Computed values

| Compound | Symmetry | Functional | Isochoric heat capacity C_V at T = 50 K [J/(mol K)] | Isochoric heat capacity C_V at T = 100 K [J/(mol K)] | Isochoric heat capacity C_V at T = 200 K [J/(mol K)] | Isochoric heat capacity C_V at T = 298 K [J/(mol K)] | Isochoric heat capacity C_V at T = 600 K [J/(mol K)] | Isochoric heat capacity C_V at T = 1000 K [J/(mol K)] |
|---|---|---|---|---|---|---|---|---|
| CuLuO2 | R-3m | DFT-r2SCAN | 23.2 | 42.8 | 68.0 | 81.2 | 94.0 | 97.6 |
| CaRuO3 | Cmcm | DFT-r2SCAN | 8.0 | 33.0 | 75.0 | 96.5 | 116.5 | 121.5 |
| AlGaP2 | P-4m2 | DFT-r2SCAN | 14.4 | 37.6 | 70.4 | 84.0 | 95.6 | 98.0 |
| Cr5MgSe8 | F-43m | DFT-r2SCAN | 92 | 211 | 302 | 326 | 343 | 347 |
| NdK3As2S8 | C2/c | r2SCAN+rVV10 | 115 | 210 | 291 | 319 | 342 | 346 |
| h-InTbO3 | - | DFT-r2SCAN | 18.0 | 45.0 | 82.0 | 100.5 | 117.5 | 122.0 |
| Ta3Bi2S6 | P63/mcm | DFT-r2SCAN | 75 | 138 | 216 | 244 | 266 | 272 |
| ZrHf3O8 | P-1 | DFT-r2SCAN | 29 | 86 | 176 | 226 | 276 | 290 |
| Cu2K2GeS4 | P2/c | DFT-r2SCAN | 80.1 | 143.1 | 193.5 | 208.8 | 220.5 | 223.2 |
| Ag2CaSrP2 | P-3m1 | DFT-r2SCAN | 55.2 | 102.6 | 133.2 | 141.6 | 147.6 | 148.8 |
| RuCoBiO6 | P312 | r2SCAN+U | 27.9 | 66.6 | 132.3 | 170.1 | 207.9 | 218.7 |
| Na3FeO3 | P21/c | r2SCAN+U | 22.4 | 70.0 | 123.2 | 145.6 | 165.9 | 171.5 |
| K3SiTe3 | C2/m | r2SCAN+rVV10 | 91.0 | 134.4 | 158.9 | 166.6 | 172.2 | 173.6 |
| Hg4OF6 | P63mc | DFT-r2SCAN | 94 | 166 | 228 | 250 | 267 | 272 |
| Mg2B24C | P-4n2 | DFT-r2SCAN | 8 | 38 | 165 | 305 | 532 | 616 |
| Cs2PdC2 | P-3m1 | DFT-r2SCAN | 57.0 | 77.0 | 97.0 | 106.0 | 115.5 | 120.0 |